compound  space group  system  theory  result
FeNb2Si2  Immm  -  r²SCAN + spin-orbit coupling  magneto-crystalline anisotropy energy density K_MCA 0.29 MJ/m³; MAE 0.13 meV per magnetic atom; anisotropy field 2.4 T; magnetic hardness parameter 2.01; upper bound on (BH)_max 18 kJ/m³; spin-only saturation magnetization μ₀M_s 0.30 T
Ca2Mg3In2  C2/m  -  r2SCAN meta-GGA  ε_2^inter(0.5 eV) 60; ε_2^inter(0.75 eV) 39; ε_2^inter(1 eV) 37; ε_2^inter(1.25 eV) 32; ε_2^inter(1.5 eV) 25; ε_2^inter(2 eV) 17
Bi2FeO8Pd3  P-1  at a temperature of 300 K  r²SCAN+U  frequency at 50% cumulative lattice thermal conductivity 48 cm⁻¹; frequency at 90% cumulative lattice thermal conductivity 193 cm⁻¹
Mg14HfSb  Amm2  -  r2SCAN meta-GGA  ρλ figure of merit along the worst transport axis 19.4 ×10⁻¹⁶ Ω m²